- calcium tin sulfide (Ca2SnS4) (Cmmm, No. 65): r2SCAN+rVV10 isochoric heat capacity CV at T = 50 K 34.3 J/(mol K), isochoric heat capacity CV at T = 100 K 91.0 J/(mol K), isochoric heat capacity CV at T = 200 K 144.2 J/(mol K), isochoric heat capacity CV at T = 298 K 159.6 J/(mol K), isochoric heat capacity CV at T = 600 K 170.8 J/(mol K), isochoric heat capacity CV at T = 1000 K 172.9 J/(mol K)
- 1T-Li2MnO2: r2SCAN+U isochoric heat capacity CV at T = 50 K 8.0 J/(mol K), isochoric heat capacity CV at T = 100 K 29.5 J/(mol K), isochoric heat capacity CV at T = 200 K 71.0 J/(mol K), isochoric heat capacity CV at T = 298 K 94.0 J/(mol K), isochoric heat capacity CV at T = 600 K 115.5 J/(mol K), isochoric heat capacity CV at T = 1000 K 121.0 J/(mol K)
- cesium oxide (CsO3) (P21/c, No. 14): r2SCAN isochoric heat capacity CV at T = 50 K 44.0 J/(mol K), isochoric heat capacity CV at T = 100 K 63.6 J/(mol K), isochoric heat capacity CV at T = 200 K 74.4 J/(mol K), isochoric heat capacity CV at T = 298 K 80.8 J/(mol K), isochoric heat capacity CV at T = 600 K 92.0 J/(mol K), isochoric heat capacity CV at T = 1000 K 96.4 J/(mol K)
- MnSnO4 (Cmmm): r2SCAN+U isochoric heat capacity CV at T = 50 K 9.6 J/(mol K), isochoric heat capacity CV at T = 100 K 35.4 J/(mol K), isochoric heat capacity CV at T = 200 K 81.0 J/(mol K), isochoric heat capacity CV at T = 298 K 107.4 J/(mol K), isochoric heat capacity CV at T = 600 K 136.2 J/(mol K), isochoric heat capacity CV at T = 1000 K 144.6 J/(mol K)
- gold chromium oxide (AuCr3O8) (C2/m, No. 12): r2SCAN+U isochoric heat capacity CV at T = 50 K 48 J/(mol K), isochoric heat capacity CV at T = 100 K 100 J/(mol K), isochoric heat capacity CV at T = 200 K 174 J/(mol K), isochoric heat capacity CV at T = 298 K 216 J/(mol K), isochoric heat capacity CV at T = 600 K 269 J/(mol K), isochoric heat capacity CV at T = 1000 K 287 J/(mol K)
- Y4MgV3O12 (P-1): r2SCAN+U isochoric heat capacity CV at T = 50 K 40 J/(mol K), isochoric heat capacity CV at T = 100 K 136 J/(mol K), isochoric heat capacity CV at T = 200 K 300 J/(mol K), isochoric heat capacity CV at T = 298 K 384 J/(mol K), isochoric heat capacity CV at T = 600 K 464 J/(mol K), isochoric heat capacity CV at T = 1000 K 486 J/(mol K)
- orthorhombic GdF3: r2SCAN isochoric heat capacity CV at T = 50 K 14.4 J/(mol K), isochoric heat capacity CV at T = 100 K 42.4 J/(mol K), isochoric heat capacity CV at T = 200 K 74.8 J/(mol K), isochoric heat capacity CV at T = 298 K 86.8 J/(mol K), isochoric heat capacity CV at T = 600 K 96.4 J/(mol K), isochoric heat capacity CV at T = 1000 K 98.4 J/(mol K) [experiment: heat capacity = 88.4 J/(mol K) (298.15 K)]
- CuIn2S4 (I-4): r2SCAN isochoric heat capacity CV at T = 50 K 55.3 J/(mol K), isochoric heat capacity CV at T = 100 K 100.8 J/(mol K), isochoric heat capacity CV at T = 200 K 146.3 J/(mol K), isochoric heat capacity CV at T = 298 K 160.3 J/(mol K), isochoric heat capacity CV at T = 600 K 170.8 J/(mol K), isochoric heat capacity CV at T = 1000 K 173.6 J/(mol K)
- Ho2OSeF2 (P63/m): r2SCAN isochoric heat capacity CV at T = 50 K 30.0 J/(mol K), isochoric heat capacity CV at T = 100 K 71.4 J/(mol K), isochoric heat capacity CV at T = 200 K 114.0 J/(mol K), isochoric heat capacity CV at T = 298 K 130.8 J/(mol K), isochoric heat capacity CV at T = 600 K 144.6 J/(mol K), isochoric heat capacity CV at T = 1000 K 147.6 J/(mol K)
- Ba3SrIr2O9 (C2/c): r2SCAN isochoric heat capacity CV at T = 50 K 92 J/(mol K), isochoric heat capacity CV at T = 100 K 171 J/(mol K), isochoric heat capacity CV at T = 200 K 266 J/(mol K), isochoric heat capacity CV at T = 298 K 310 J/(mol K), isochoric heat capacity CV at T = 600 K 356 J/(mol K), isochoric heat capacity CV at T = 1000 K 368 J/(mol K)
- scandium iridium oxide (ScIrO4) (P21/c, No. 14): r2SCAN isochoric heat capacity CV at T = 50 K 12.6 J/(mol K), isochoric heat capacity CV at T = 100 K 39.0 J/(mol K), isochoric heat capacity CV at T = 200 K 85.2 J/(mol K), isochoric heat capacity CV at T = 298 K 111.6 J/(mol K), isochoric heat capacity CV at T = 600 K 138.0 J/(mol K), isochoric heat capacity CV at T = 1000 K 145.2 J/(mol K)
- Na3Sr2TaO6 (C2/m): r2SCAN isochoric heat capacity CV at T = 50 K 43 J/(mol K), isochoric heat capacity CV at T = 100 K 116 J/(mol K), isochoric heat capacity CV at T = 200 K 210 J/(mol K), isochoric heat capacity CV at T = 298 K 250 J/(mol K), isochoric heat capacity CV at T = 600 K 286 J/(mol K), isochoric heat capacity CV at T = 1000 K 294 J/(mol K)
- KPH2S2 (C2/c): r2SCAN isochoric heat capacity CV at T = 50 K 43.8 J/(mol K), isochoric heat capacity CV at T = 100 K 67.2 J/(mol K), isochoric heat capacity CV at T = 200 K 85.8 J/(mol K), isochoric heat capacity CV at T = 298 K 99.6 J/(mol K), isochoric heat capacity CV at T = 600 K 121.8 J/(mol K), isochoric heat capacity CV at T = 1000 K 134.4 J/(mol K)
- potassium calcium ruthenium oxide (K3Ca2RuO6) (C2/m, No. 12): r2SCAN isochoric heat capacity CV at T = 50 K 37 J/(mol K), isochoric heat capacity CV at T = 100 K 110 J/(mol K), isochoric heat capacity CV at T = 200 K 208 J/(mol K), isochoric heat capacity CV at T = 298 K 250 J/(mol K), isochoric heat capacity CV at T = 600 K 286 J/(mol K), isochoric heat capacity CV at T = 1000 K 294 J/(mol K)
- magnesium aluminum tantalum nitride (Mg2AlTaN4) (Pmn21, No. 31): r2SCAN isochoric heat capacity CV at T = 50 K 12.8 J/(mol K), isochoric heat capacity CV at T = 100 K 41.6 J/(mol K), isochoric heat capacity CV at T = 200 K 99.2 J/(mol K), isochoric heat capacity CV at T = 298 K 136.8 J/(mol K), isochoric heat capacity CV at T = 600 K 179.2 J/(mol K), isochoric heat capacity CV at T = 1000 K 192.0 J/(mol K)
- chromium aluminum boride (Cr3AlB4) (Pmmm, No. 47): r2SCAN isochoric heat capacity CV at T = 50 K 4.8 J/(mol K), isochoric heat capacity CV at T = 100 K 33.6 J/(mol K), isochoric heat capacity CV at T = 200 K 94.4 J/(mol K), isochoric heat capacity CV at T = 298 K 132.0 J/(mol K), isochoric heat capacity CV at T = 600 K 176.8 J/(mol K), isochoric heat capacity CV at T = 1000 K 190.4 J/(mol K)
- Sr3MgGeN4 (Pnna, No. 52): r2SCAN isochoric heat capacity CV at T = 50 K 37.8 J/(mol K), isochoric heat capacity CV at T = 100 K 89.1 J/(mol K), isochoric heat capacity CV at T = 200 K 152.1 J/(mol K), isochoric heat capacity CV at T = 298 K 182.7 J/(mol K), isochoric heat capacity CV at T = 600 K 212.4 J/(mol K), isochoric heat capacity CV at T = 1000 K 219.6 J/(mol K)
- TlAg2AsS4 (I222, No. 23): r2SCAN isochoric heat capacity CV at T = 50 K 91.2 J/(mol K), isochoric heat capacity CV at T = 100 K 134.4 J/(mol K), isochoric heat capacity CV at T = 200 K 172.8 J/(mol K), isochoric heat capacity CV at T = 298 K 185.6 J/(mol K), isochoric heat capacity CV at T = 600 K 196.0 J/(mol K), isochoric heat capacity CV at T = 1000 K 198.4 J/(mol K)
- lanthanum magnesium palladium oxide (La2MgPdO6) (P21/c, No. 14): r2SCAN isochoric heat capacity CV at T = 50 K 31 J/(mol K), isochoric heat capacity CV at T = 100 K 84 J/(mol K), isochoric heat capacity CV at T = 200 K 160 J/(mol K), isochoric heat capacity CV at T = 298 K 198 J/(mol K), isochoric heat capacity CV at T = 600 K 234 J/(mol K), isochoric heat capacity CV at T = 1000 K 244 J/(mol K)
- calcium cobalt nitride (Ca6CoN5) (P63/mcm, No. 193): r2SCAN isochoric heat capacity CV at T = 50 K 35 J/(mol K), isochoric heat capacity CV at T = 100 K 115 J/(mol K), isochoric heat capacity CV at T = 200 K 211 J/(mol K), isochoric heat capacity CV at T = 298 K 251 J/(mol K), isochoric heat capacity CV at T = 600 K 284 J/(mol K), isochoric heat capacity CV at T = 1000 K 294 J/(mol K)
- silver copper indium selenide (AgCuIn2Se4) (I-4, No. 82): r2SCAN+rVV10 isochoric heat capacity CV at T = 50 K 84.8 J/(mol K), isochoric heat capacity CV at T = 100 K 145.6 J/(mol K), isochoric heat capacity CV at T = 200 K 182.4 J/(mol K), isochoric heat capacity CV at T = 298 K 191.2 J/(mol K), isochoric heat capacity CV at T = 600 K 197.6 J/(mol K), isochoric heat capacity CV at T = 1000 K 199.2 J/(mol K)
- zinc beryllium selenide (ZnBeSe2) (Pna21, No. 33): r2SCAN isochoric heat capacity CV at T = 50 K 23.6 J/(mol K), isochoric heat capacity CV at T = 100 K 51.2 J/(mol K), isochoric heat capacity CV at T = 200 K 76.8 J/(mol K), isochoric heat capacity CV at T = 298 K 87.2 J/(mol K), isochoric heat capacity CV at T = 600 K 96.4 J/(mol K), isochoric heat capacity CV at T = 1000 K 98.4 J/(mol K)
- manganese zirconium sulfide (MnZrS3) (P21/m, No. 11): r2SCAN isochoric heat capacity CV at T = 50 K 22.0 J/(mol K), isochoric heat capacity CV at T = 100 K 63.0 J/(mol K), isochoric heat capacity CV at T = 200 K 101.5 J/(mol K), isochoric heat capacity CV at T = 298 K 113.0 J/(mol K), isochoric heat capacity CV at T = 600 K 121.5 J/(mol K), isochoric heat capacity CV at T = 1000 K 123.5 J/(mol K)
- ZnS2O7 (P-1): r2SCAN isochoric heat capacity CV at T = 50 K 33 J/(mol K), isochoric heat capacity CV at T = 100 K 73 J/(mol K), isochoric heat capacity CV at T = 200 K 126 J/(mol K), isochoric heat capacity CV at T = 298 K 159 J/(mol K), isochoric heat capacity CV at T = 600 K 211 J/(mol K), isochoric heat capacity CV at T = 1000 K 233 J/(mol K)